crystal  space group  case  method  result
Ga2Al4N3As3  No. 8  -  PET-OMAD-S (machine-learned potential)  Poisson's ratio (Hill average) 0.273; longitudinal speed of sound in a polycrystal 5.215 km/s; transverse speed of sound in a polycrystal 2.916 km/s; elastic Debye temperature 379.4 K
RbVSbI6  P312  -  r2SCAN+U+rVV10  field gradient Vzz (Rb) -1.66 ×10²¹ V/m²; field gradient's asymmetry (Rb) 0.00; quadrupole coupling size (Rb) 5.36 MHz; highest NQR line (Rb) 2.68 MHz; field gradient Vzz (V) 0.121 ×10²¹ V/m²; field gradient's asymmetry (V) 0.03
AgSbH2Cl8  No. 12  -  r2SCAN+rVV10  shear modulus 6.8 GPa; Young's modulus 17.4 GPa; Poisson ratio 0.28; density 3.05 g/cm³; hydrostatic bulk modulus 11.9 GPa; universal anisotropy index 2.1
Sr2CaMgSe4  P2/m  -  r2SCAN+rVV10  rms displacement at 298 K (Sr, a) 0.098 Å; rms displacement at 298 K (Sr, b) 0.093 Å; rms displacement at 298 K (Sr, c) 0.094 Å; rms displacement at 298 K (Ca, a) 0.093 Å; rms displacement at 298 K (Ca, b) 0.094 Å; rms displacement at 298 K (Ca, c) 0.098 Å
RbK2TeH  No. 123  bromine atom occupying a tellurium lattice site, substitution level 1/8  revPBE0  computed widest gap near the Fermi level 2.375 eV; computed gap between filled and empty levels 1.451 eV; net spin moment of the cell 1 μB; largest spin moment on one atom 0.012 μB
BeZn3Te4  No. 215  (001)-plane biaxial strain: +3%, cell clamped out of plane  BLYP+D3(BJ)-ATM  lowest optical phonon at the zone centre (negative if imaginary) 54.96 cm⁻¹; mean electronic relative permittivity 8.544; long-wavelength refractive index (mean over directions) 2.923
Mo2SnS6  No. 164  -  r2SCAN+rVV10  volume 19.5 Å³ per atom
Pd6ZnAl  No. 65  -  DFT-r2SCAN  colour CIELAB (L*) 82; colour CIELAB (a*) -4; colour CIELAB (b*) 2; colour CIELAB (C*) 4
RbMgPuCl6  No. 163  -  r2SCAN+U  nearest neighbours (Mg–Cl) 2.52 Å; nearest neighbours (Pu–Cl) 2.74 Å; nearest neighbours (Rb–Cl) 3.30 Å
MgIn2GeN4  I-42m  electrons  r2SCAN + spin-orbit coupling  Seebeck coefficient at 600 K (doping 1e+18 per cm³) -340 μV/K; Seebeck coefficient at 600 K (doping 1e+19 per cm³) -159 μV/K; Seebeck coefficient at 600 K (doping 1e+20 per cm³) -50 μV/K
Eu(SO4)(OH)  No. 14  -  DFT-r2SCAN  elastic constant (C46) 15.4 GPa
Ca2Ir4Ge3Si  No. 115  -  DFT-r2SCAN  energy of formation -0.75 eV per atom